Calculated properties

Within r2SCAN shifted to the HSE06 gap, rhombohedral ZnB₉N in R3̄m is found to have a calculated absorption edge offset above Eg of 0.85 eV, a direct optical absorption onset E_onset at 10 μm⁻¹ of 3.35 eV, a 589 nm absorption coefficient due to k-conserving transitions of 0.00 per μm and an ideal solar cell efficiency for a 0.5 μm thick absorber with direct absorption only of 9.9 %.

Within r2SCAN+rVV10 shifted to the HSE06 gap, orthorhombic Cs₂U₂S₅ in Cmce is found to have a calculated absorption edge offset above Eg of 0.13 eV, a direct optical absorption onset E_onset at 10 μm⁻¹ of 2.16 eV, a 589 nm absorption coefficient due to k-conserving transitions of 0.71 per μm and an ideal solar cell efficiency for a 0.5 μm thick absorber with direct absorption only of 19.1 %.

Within r2SCAN+U shifted to the HSE06 gap, CsNiCr2O8 in P-1 is found to have a calculated absorption edge offset above Eg of 0.08 eV, a direct optical absorption onset E_onset at 10 μm⁻¹ of 2.39 eV, a 589 nm absorption coefficient due to k-conserving transitions of 2.0 per μm and an ideal solar cell efficiency for a 0.5 μm thick absorber with direct absorption only of 19.6 %.

monoclinic AgBr₂Cl in Cm was studied in r2SCAN+rVV10 shifted to the HSE06 gap, where its calculated absorption edge offset above Eg equals 0.41 eV, its direct optical absorption onset E_onset at 10 μm⁻¹ equals 2.47 eV, its 589 nm absorption coefficient due to k-conserving transitions equals 0.96 per μm and its ideal solar cell efficiency for a 0.5 μm thick absorber with direct absorption only equals 17.5 %.

Within r2SCAN+rVV10 shifted to the HSE06 gap, orthorhombic Y₃AsSe₆ in Cmc2₁ is found to have a calculated absorption edge offset above Eg of 0.18 eV, a direct optical absorption onset E_onset at 10 μm⁻¹ of 2.15 eV, a 589 nm absorption coefficient due to k-conserving transitions of 7.8 per μm and an ideal solar cell efficiency for a 0.5 μm thick absorber with direct absorption only of 23.8 %.

Within r2SCAN+rVV10 shifted to the HSE06 gap, monoclinic Ba₂Hf₃Se₈ in C2/m is found to have a calculated absorption edge offset above Eg of 0.09 eV, a direct optical absorption onset E_onset at 10 μm⁻¹ of 2.81 eV, a 589 nm absorption coefficient due to k-conserving transitions of 0.39 per μm and an ideal solar cell efficiency for a 0.5 μm thick absorber with direct absorption only of 18.7 %.

orthorhombic BaAu₂Te₂ in Pnma was studied in r2SCAN+rVV10 shifted to the HSE06 gap, where its calculated absorption edge offset above Eg equals 0.09 eV, its direct optical absorption onset E_onset at 10 μm⁻¹ equals 1.73 eV, its 589 nm absorption coefficient due to k-conserving transitions equals 17 per μm and its ideal solar cell efficiency for a 0.5 μm thick absorber with direct absorption only equals 26.1 %.

tetragonal Ag₂MnGeS₄ in I4̄ was studied in r2SCAN shifted to the HSE06 gap, where its calculated absorption edge offset above Eg equals 0.03 eV, its direct optical absorption onset E_onset at 10 μm⁻¹ equals 2.87 eV, its 589 nm absorption coefficient due to k-conserving transitions equals 0.00 per μm and its ideal solar cell efficiency for a 0.5 μm thick absorber with direct absorption only equals 15.2 %.

CsPbMn2Cl8 in P-3 was studied in r2SCAN+U+rVV10 shifted to the HSE06 gap, where its calculated absorption edge offset above Eg equals 0.15 eV, its direct optical absorption onset E_onset at 10 μm⁻¹ equals 0.93 eV, its 589 nm absorption coefficient due to k-conserving transitions equals 9.3 per μm and its ideal solar cell efficiency for a 0.5 μm thick absorber with direct absorption only equals 19.6 %.

Within r2SCAN shifted to the HSE06 gap + spin-orbit coupling, tetragonal Mg₁₀PtBi₄ in I4/m is found to have a calculated absorption edge offset above Eg of 0.00 eV, a direct optical absorption onset E_onset at 10 μm⁻¹ of 1.13 eV, a 589 nm absorption coefficient due to k-conserving transitions of 57 per μm and an ideal solar cell efficiency for a 0.5 μm thick absorber with direct absorption only of 2.4 %.

tetragonal MnFeCrO₄ in P4₁22 was studied in r2SCAN+U shifted to the HSE06 gap, where its calculated absorption edge offset above Eg equals 0.03 eV, its direct optical absorption onset E_onset at 10 μm⁻¹ equals 2.85 eV, its 589 nm absorption coefficient due to k-conserving transitions equals 0.00 per μm and its ideal solar cell efficiency for a 0.5 μm thick absorber with direct absorption only equals 8.7 %.

orthorhombic BaYAgSe₂S in Cmcm was studied in r2SCAN+rVV10 shifted to the HSE06 gap, where its calculated absorption edge offset above Eg equals 0.55 eV, its direct optical absorption onset E_onset at 10 μm⁻¹ equals 3.67 eV, its 589 nm absorption coefficient due to k-conserving transitions equals 0.00 per μm and its ideal solar cell efficiency for a 0.5 μm thick absorber with direct absorption only equals 6.3 %.

Within r2SCAN shifted to the HSE06 gap, ZrTaO4 in I41md is found to have a calculated absorption edge offset above Eg of 0.01 eV, a direct optical absorption onset E_onset at 10 μm⁻¹ of 0.97 eV, a 589 nm absorption coefficient due to k-conserving transitions of 39 per μm and an ideal solar cell efficiency for a 0.5 μm thick absorber with direct absorption only of 26.1 %.

Within r2SCAN+rVV10 shifted to the HSE06 gap, tetragonal Rb₂AuBr₇ in I4/mmm is found to have a calculated absorption edge offset above Eg of 0.14 eV, a direct optical absorption onset E_onset at 10 μm⁻¹ of 2.03 eV, a 589 nm absorption coefficient due to k-conserving transitions of 13 per μm and an ideal solar cell efficiency for a 0.5 μm thick absorber with direct absorption only of 21.6 %.

Within r2SCAN+rVV10 shifted to the HSE06 gap, monoclinic Rb₂ZrTe₃ in P2₁/c is found to have a calculated absorption edge offset above Eg of 0.04 eV, a direct optical absorption onset E_onset at 10 μm⁻¹ of 0.87 eV, a 589 nm absorption coefficient due to k-conserving transitions of 6.2 per μm and an ideal solar cell efficiency for a 0.5 μm thick absorber with direct absorption only of 24.0 %.

RbKSnBr4 in I4mm was studied in r2SCAN+rVV10 shifted to the HSE06 gap, where its calculated absorption edge offset above Eg equals 0.00 eV, its 589 nm absorption coefficient due to k-conserving transitions equals 11 per μm and its ideal solar cell efficiency for a 0.5 μm thick absorber with direct absorption only equals 32.2 %.

RbNa7Co2O6 in C2/m was studied in r2SCAN shifted to the HSE06 gap, where its calculated absorption edge offset above Eg equals 0.42 eV, its direct optical absorption onset E_onset at 10 μm⁻¹ equals 3.79 eV, its 589 nm absorption coefficient due to k-conserving transitions equals 0.00 per μm and its ideal solar cell efficiency for a 0.5 μm thick absorber with direct absorption only equals 4.0 %.

tetragonal Al₂SnSe₄ in I4/m was studied in r2SCAN+rVV10 shifted to the HSE06 gap, where its calculated absorption edge offset above Eg equals 0.30 eV, its direct optical absorption onset E_onset at 10 μm⁻¹ equals 1.88 eV, its 589 nm absorption coefficient due to k-conserving transitions equals 19 per μm and its ideal solar cell efficiency for a 0.5 μm thick absorber with direct absorption only equals 23.3 %.

Within r2SCAN shifted to the HSE06 gap, Cu2FeInS4 in I-42m is found to have a calculated absorption edge offset above Eg of 0.06 eV, a direct optical absorption onset E_onset at 10 μm⁻¹ of 1.84 eV, a 589 nm absorption coefficient due to k-conserving transitions of 15 per μm and an ideal solar cell efficiency for a 0.5 μm thick absorber with direct absorption only of 30.8 %.

orthorhombic Pb₂O₃ in Cmcm was studied in r2SCAN+rVV10 shifted to the HSE06 gap, where its calculated absorption edge offset above Eg equals 0.44 eV, its direct optical absorption onset E_onset at 10 μm⁻¹ equals 2.62 eV, its 589 nm absorption coefficient due to k-conserving transitions equals 0.16 per μm and its ideal solar cell efficiency for a 0.5 μm thick absorber with direct absorption only equals 14.3 %.

tetragonal Ba₂CuZnO₄ in P4/mmm was studied in r2SCAN shifted to the HSE06 gap, where its calculated absorption edge offset above Eg equals 0.40 eV, its direct optical absorption onset E_onset at 10 μm⁻¹ equals 2.62 eV, its 589 nm absorption coefficient due to k-conserving transitions equals 0.00 per μm and its ideal solar cell efficiency for a 0.5 μm thick absorber with direct absorption only equals 8.4 %.

Within r2SCAN+rVV10 shifted to the HSE06 gap, triclinic YAsSe₄ in P1̄ is found to have a calculated absorption edge offset above Eg of 0.37 eV, a direct optical absorption onset E_onset at 10 μm⁻¹ of 2.37 eV, a 589 nm absorption coefficient due to k-conserving transitions of 5.6 per μm and an ideal solar cell efficiency for a 0.5 μm thick absorber with direct absorption only of 24.2 %.

Within r2SCAN shifted to the HSE06 gap, defect chalcopyrite MnGa₂Se₄ is found to have a calculated absorption edge offset above Eg of 0.08 eV, a direct optical absorption onset E_onset at 10 μm⁻¹ of 3.22 eV, a 589 nm absorption coefficient due to k-conserving transitions of 0.00 per μm and an ideal solar cell efficiency for a 0.5 μm thick absorber with direct absorption only of 7.6 %.

Within r2SCAN+rVV10 shifted to the HSE06 gap, Bi3Se2S2Cl in C2/m is found to have a calculated absorption edge offset above Eg of 0.60 eV, a direct optical absorption onset E_onset at 10 μm⁻¹ of 1.75 eV, a 589 nm absorption coefficient due to k-conserving transitions of 14 per μm and an ideal solar cell efficiency for a 0.5 μm thick absorber with direct absorption only of 16.0 %.

Within r2SCAN+rVV10 shifted to the HSE06 gap, monoclinic Tl₂(OH)Br in P2₁/m is found to have a calculated absorption edge offset above Eg of 0.35 eV, a direct optical absorption onset E_onset at 10 μm⁻¹ of 3.29 eV, a 589 nm absorption coefficient due to k-conserving transitions of 0.00 per μm and an ideal solar cell efficiency for a 0.5 μm thick absorber with direct absorption only of 6.9 %.

Ag2PtF8 in C2/m was studied in r2SCAN shifted to the HSE06 gap, where its calculated absorption edge offset above Eg equals 0.22 eV, its direct optical absorption onset E_onset at 10 μm⁻¹ equals 2.22 eV, its 589 nm absorption coefficient due to k-conserving transitions equals 0.00 per μm and its ideal solar cell efficiency for a 0.5 μm thick absorber with direct absorption only equals 16.7 %.

monoclinic Sc₄TiO₄Se₄ in C2/m was studied in r2SCAN shifted to the HSE06 gap, where its calculated absorption edge offset above Eg equals 0.15 eV, its direct optical absorption onset E_onset at 10 μm⁻¹ equals 0.87 eV, its 589 nm absorption coefficient due to k-conserving transitions equals 3.4 per μm and its ideal solar cell efficiency for a 0.5 μm thick absorber with direct absorption only equals 18.1 %.

tetragonal CaMnGe in P4/nmm was studied in r2SCAN shifted to the HSE06 gap, where its calculated absorption edge offset above Eg equals 0.09 eV, its direct optical absorption onset E_onset at 10 μm⁻¹ equals 1.32 eV, its 589 nm absorption coefficient due to k-conserving transitions equals 35 per μm and its ideal solar cell efficiency for a 0.5 μm thick absorber with direct absorption only equals 16.3 %.

Within r2SCAN shifted to the HSE06 gap + spin-orbit coupling, monoclinic BaYbI₄ in P2/m is found to have a calculated absorption edge offset above Eg of 0.00 eV, a direct optical absorption onset E_onset at 10 μm⁻¹ of 6.37 eV, a 589 nm absorption coefficient due to k-conserving transitions of 0.00 per μm and an ideal solar cell efficiency for a 0.5 μm thick absorber with direct absorption only of 16.1 %.

Within r2SCAN+rVV10 shifted to the HSE06 gap, orthorhombic Y(SeH)Se in Pmn2₁ is found to have a calculated absorption edge offset above Eg of 0.76 eV, a direct optical absorption onset E_onset at 10 μm⁻¹ of 3.36 eV, a 589 nm absorption coefficient due to k-conserving transitions of 0.00 per μm and an ideal solar cell efficiency for a 0.5 μm thick absorber with direct absorption only of 2.6 %.

orthorhombic Ca₄BiSbS in Cmcm was studied in r2SCAN shifted to the HSE06 gap + spin-orbit coupling, where its calculated absorption edge offset above Eg equals 0.34 eV, its direct optical absorption onset E_onset at 10 μm⁻¹ equals 1.86 eV, its 589 nm absorption coefficient due to k-conserving transitions equals 16 per μm and its ideal solar cell efficiency for a 0.5 μm thick absorber with direct absorption only equals 24.2 %.

Within r2SCAN+rVV10 shifted to the HSE06 gap, K2MnNp2Se6 in C2/m is found to have a calculated absorption edge offset above Eg of 0.02 eV, a 589 nm absorption coefficient due to k-conserving transitions of 6.4 per μm and an ideal solar cell efficiency for a 0.5 μm thick absorber with direct absorption only of 24.4 %.